Compound  Symmetry  System  Theory  Remark  Result  measured
Ga2O3  C2/c  -  HSE06  -  calculated bandgap energy 3.8 eV  Ga2O3 (phase not stated): band gap 4.6 eV (probably optical gap)
HgBeTe2  I-42d  temperature: 300, mass of: Hg, mass: 65.4  Boltzmann equation in r2SCAN+rVV10, with Hg's mass set to 65.4  -  relative coherence contribution to the lattice thermal conductivity at 300 K (BTE, r2SCAN, one element's mass changed) 2.83 %; relative weight of four-phonon processes in the scattering of heat-conducting phonons at 300 K after changing the mass of one atomic species (r2SCAN Boltzmann transport) 23.0 %; mean free path above which phonons carry half of the heat at 300 K (Boltzmann transport equation, r²SCAN, altered mass for one element) 63.0 nm; r2SCAN phonon thermal conductivity in the a direction at 300 K from Boltzmann transport theory with one element's mass artificially altered 3.68 W m-1 K-1; κL along b at 300 K (r2SCAN, phonon BTE, modified mass for one element) 3.68 W m-1 K-1; κL along c at 300 K (r2SCAN BTE, mass of one atomic species changed) 3.00 W m-1 K-1  -
Zn2In2F7  C2/m  -  r2SCAN  -  n(Zn 3d) per atom summed over filled states 10; centroid of the occupied Zn 3d PDOS (EF = 0) -7.21 eV; n(In 5s) per atom summed over filled states 1.2; centroid of the occupied In 5s PDOS (EF = 0) -4.21 eV; n(In 5p) per atom summed over filled states 0.7; centroid of the occupied In 5p PDOS (EF = 0) -5.80 eV  -
hexagonal ThIr5(0001) on hexagonal WSe2(0001)  -  -  r2SCAN+rVV10  -  minimum distance across the interface d_min 2.45 Å; interface dipole barrier 0.921 eV  -
MoAgCl6  R-3  -  PBEsol  -  near-Fermi-level density of states (DOS, window half-width ≈ 0.4 eV) 0.492 states/eV per atom; spin polarization near the Fermi level 68.23 %; largest local magnetic moment (spin contribution) 0.852 Bohr magnetons  -
Na2GaI3  Immm  -  r2SCAN  -  wavenumber of the lowest-lying optical phonon at the Brillouin zone centre (negative if imaginary) 36.28 cm^-1; direction-averaged optical dielectric constant 4.375; polarization-averaged long-wavelength refractive index 2.092  -
Be4SeO3  P-43m  -  WC  doubtful  directionally averaged hole effective mass (harmonic mean) 0.749 m0  -
ordered AuGa0.5Al1.5  P-4m2  -  r2SCAN  -  Im ε_inter at ħω = 3 eV 20; Im ε_inter at ħω = 5 eV 6.8  -
Ca2CuZn6  P-3m1  -  PBEsol  -  elastic stiffness coefficient c44 26.00 GPa; Poisson's ratio νH in the Hill approximation 0.391; isotropic aggregate VP 3.879 km s⁻¹; shear sound speed (polycrystalline) 1.643 km s⁻¹; Debye temperature from elastic constants 213.2 K  -
Ba3Sn2MoO9  C2/m  -  r2SCAN+U  -  average volume per atom 14 Å^3/atom  -
Sb2F7  P21/m  S substituting for F, site 2e at 0.34 0.25 0.62  r2SCAN+rVV10 with HSE06 band edges  further charges may be stable  number of unpaired electrons in the +3 charge state 0.00; number of unpaired electrons in the +1 charge state 0.00; number of unpaired electrons in the 0 charge state 1; number of unpaired electrons in the -1 charge state 0.00  -
Ca2Au5Zn5  Pmmm  -  r2SCAN  -  compression modulus 93 GPa  -
InPS2  R-3m  -  OFR2  -  calculated bandgap energy 0.0 eV  -
Zr2Re7N14  Cmcm  neutral N vacancy, N-rich  r2SCAN  -  defect formation energy 0.8 eV  -
Ti6Co2Pt  Immm  -  r2SCAN  -  unscreened Drude plasma frequency ħω_p 1.72 eV; minimum Drude plasma frequency over polarization directions 1.26 eV; energy of the lowest plasmon mode 14.64 eV; solar absorptance αs (opaque) 41 %; visible light transmittance of a 10 nm film 17 %; spectral width of the hyperbolic regime 0.00 eV  -
SrCa2ZnF8  P2/m  -  r2SCAN  -  electric field gradient Vzz at Sr 2.05 ×10²¹ V/m²; quadrupole asymmetry parameter for strontium 0.74; magnitude of the Sr quadrupole coupling constant 15.1 MHz; Sr NQR frequency ν_NQR (highest line) 2.41 MHz; electric field gradient Vzz at Ca 1.19 ×10²¹ V/m²; quadrupole asymmetry parameter for calcium 0.38  -